## Pb₂SbBr [R-3m]
r2SCAN+rVV10 results
occupied Sb 5p band center relative to the Fermi level: -2.75 eV
number of electrons in occupied 4p states per Br atom: 5.4
occupied Br 4p band center relative to the Fermi level: -4.23 eV

## Cs₂ZrI₄Br₂ [C2/m]
r2SCAN+rVV10 results
minimum zirconium–bromine bond distance d_min: 2.60 Å
minimum zirconium–iodine bond distance d_min: 2.88 Å
minimum cesium–bromine bond distance d_min: 3.77 Å

## AgGaTeS [I-42d], disordered solid solution
r2SCAN+rVV10 results
volume: 25 Å³/atom

## Ca₂PtAu intermetallic [P4/mmm], (110) surface, slab thickness = 7.4 Å
r2SCAN+SOC results
surface energy σ: 0.8 J m⁻²

## TbFe₃(BO₃)₄ [R32]
DFT-HSE06 results
remark: 4f levels left out
calculated band gap: 3.8 eV

## potassium barium cadmium sulfide K₂BaCd₂S₄ [C2/m]
PET-MAD-S 1.6 (machine-learned potential) results
polycrystalline shear modulus in the Voigt-Reuss-Hill approximation: 12.27 GPa
modulus of elasticity (Hill average): 31.18 GPa
Poisson's ratio (Hill): 0.271
longitudinal sound velocity vl (polycrystalline): 3.358 km s⁻¹
transverse elastic wave velocity in the polycrystal: 1.883 km s⁻¹
ΘD (elastic): 200.1 K

## FeCo₃Zn₂ intermetallic [Cmmm]
DFT-r2SCAN results
total magnetic moment per atom: 0.0 Bohr magnetons per atom

## NbSiO4 [I41/amd], at 600 K
DFT-r2SCAN results
cutoff frequency for 50% of the phonon heat transport: 112 cm-1
cutoff frequency for 90% of the phonon heat transport: 280 cm-1

## PtGe on an AlGaN₂(0001) substrate
r2SCAN with HSE06 band edges results
remark: this method failed its lab check
n-type barrier height: 2.24 eV
p-type barrier height: 1.94 eV

## LaNbNi₁₀ intermetallic [Pmmm]
r2SCAN with spin–orbit coupling results
spin magnetization: 0.23 T

## Zr₂NiPdCu₂Al₂ [P-4m2]
DFT-r2SCAN results
average volume of zirconium atoms by Bader partitioning: 13.4 Å3
average volume of nickel atoms by Bader partitioning: 17.8 Å3
average volume of palladium atoms by Bader partitioning: 22.3 Å3
average volume of copper atoms by Bader partitioning: 16.3 Å3
average volume of aluminum atoms by Bader partitioning: 10.8 Å3

## Cu7Zn3 [C2/m]
DFT-r2SCAN results
volume: 12 Å³/atom

## Pd₅PtGa₂ intermetallic [Pbam]
DFT-r2SCAN results
unscreened Drude ħω_p: 4.40 eV
lowest bare plasma energy over all polarisations: 4.22 eV
plasmonic figure of merit −ε′/ε″ at 633 nm: 0.00
αs (opaque sample): 38 %
visible light transmittance of a 10 nm film: 14 %
hyperbolic bandwidth: 0.00 eV

## ordered Hf₀.₇₅Ti₀.₂₅O₂ [P-1], Al(Hf), site multiplicity 2, Wyckoff letter i, coordinates 0.22, 0.29, 0.48
DFT-HSE06 results
(+/−) thermodynamic transition level above the valence band edge: 1.34 eV
(+/−) thermodynamic transition level below the conduction band edge: 3.34 eV

## silver copper indium selenide AgCuIn₂Se₄ [I-42m]
r2SCAN+rVV10 results
root-mean-square displacement of Ag along one axis at 0 K: 0.056 Å
root-mean-square displacement of Cu along one axis at 0 K: 0.056 Å
root-mean-square displacement of In along one axis at 0 K: 0.043 Å
root-mean-square displacement of Se along one axis at 0 K: 0.045 Å

## Tl4Pm3BiS8 [R-3m]
r2SCAN+rVV10 results
minimum promethium–sulfur bond distance d_min: 2.82 Å
minimum bismuth–sulfur bond distance d_min: 2.83 Å
minimum thallium–sulfur bond distance d_min: 3.21 Å

## potassium manganese chloride K₄MnCl₆ [Im-3m]
r2SCAN+U+rVV10 results
shear modulus of elasticity: 10.3 GPa
modulus of elasticity: 25.2 GPa
ν: 0.23
density ρ: 2.07 g/cm^3
bulk modulus: 15.5 GPa
Ranganathan–Ostoja-Starzewski anisotropy index: 0.08
experiment: K4MnCl6 (chloromanganokalite, R-3c): density = 2.31 g/cm³ (single crystal, natural mineral, specific gravity)

## cesium hafnium telluride Cs₂HfTe₃ [Cmcm]
r2SCAN+rVV10 results
E above hull: 0.0 meV/atom
atomisation energy per atom: 3.85 eV/atom
density ρ: 5.23 g/cm^3
energy of formation including the spin-orbit interaction: -1.224 eV/atom

## scandium iron gallium germanide Sc₂FeGa₄Ge₂ [I4/mmm]
LAK results
density of states N(E) averaged over approximately EF ± 0.2 eV: 0.338 states/eV per atom

## strontium platinum gallium germanide Sr₂Pt₃Ga₄Ge [P-4m2]
DFT-r2SCAN results
color coordinate L*: 85
CIELAB a* (+ red, − green): -4
CIELAB b*: 8
CIELAB chroma C*: 9

## Mg₂Ga₉Sn intermetallic [P4/mmm]
DFT-r2SCAN results
volume: 19 Å³/atom

## yttrium iodide YI₃ [R-3], (0001) surface, top layer 3 I, then 2 Y, from the bulk band edges
DFT-HSE06 results
surface electron affinity χ: 3.3 eV

## beta-TaON [P2₁/c]
DFT-HSE06 results
calculated band gap: 3.1 eV
experiment: band gap = 2.5 eV (approximate value)

## LiAgCl4 [C2/c], (111) surface
r2SCAN+rVV10 results
remark: may be polar
surface energy σ: 0.3 J m⁻²